DFT results

| formula | space group | theory | volume of the unit cell [Å³] | number of atoms in the cell |
|---|---|---|---|---|
| CsWTc2As3 | P21/m | r²SCAN+rVV10 | 354.3 | 14 |